Q: What does r2SCAN give for the CaCsBr3(100) surface [Cmcm] (8.6 Å thick film)?
A: The surface ionization potential is 6.08 eV.

Q: What does r2SCAN give for Li2SrC3 [I4/mmm]?
A: The K_0 is 72 GPa.